DFT results

K2SiP2 (space group Ibam) by r2SCAN+rVV10 -> dω_max/dP 9.6 cm-1/GPa, Gruneisen parameter of the highest phonon mode 0.55, minimum mode Grüneisen parameter γ_min (ω ≥ 50 cm-1) 0.09, bulk modulus B 28 GPa
BaIrIn2 (space group Cmcm) by r²SCAN -> dω_max/dP 2.0 cm-1/GPa, Gruneisen parameter of the highest phonon mode 0.60, minimum mode Grüneisen parameter γ_min (ω ≥ 50 cm-1) 0.3, bulk modulus B 45 GPa
Zr3O (space group R32) by r²SCAN -> dω_max/dP 5.8 cm-1/GPa, Gruneisen parameter of the highest phonon mode 1.86, minimum mode Grüneisen parameter γ_min (ω ≥ 50 cm-1) 0.5, bulk modulus B 140 GPa
NaAlMo2O8 (space group C2/c) by r²SCAN -> dω_max/dP 5.1 cm-1/GPa, Gruneisen parameter of the highest phonon mode 0.20, minimum mode Grüneisen parameter γ_min (ω ≥ 50 cm-1) -0.5, bulk modulus B 38 GPa
Ga4GeSb2Te (space group I-42m) by r2SCAN+rVV10 -> dω_max/dP 5.9 cm-1/GPa, Gruneisen parameter of the highest phonon mode 1.19, minimum mode Grüneisen parameter γ_min (ω ≥ 50 cm-1) -1.7, bulk modulus B 56 GPa
Bi(HSeO3)(SeO3) (space group Cc) by r2SCAN+rVV10 -> dω_max/dP -22.6 cm-1/GPa, Gruneisen parameter of the highest phonon mode -0.17, minimum mode Grüneisen parameter γ_min (ω ≥ 50 cm-1) -0.17, bulk modulus B 24 GPa
Mn3Ni5 (space group Cmmm) by r²SCAN -> dω_max/dP 3.1 cm-1/GPa, Gruneisen parameter of the highest phonon mode 1.81, minimum mode Grüneisen parameter γ_min (ω ≥ 50 cm-1) 1.2, bulk modulus B 167 GPa
L10 MnPd (space group P4/mmm) by r²SCAN -> dω_max/dP 3.6 cm-1/GPa, Gruneisen parameter of the highest phonon mode 2.27, minimum mode Grüneisen parameter γ_min (ω ≥ 50 cm-1) 1.86, bulk modulus B 141 GPa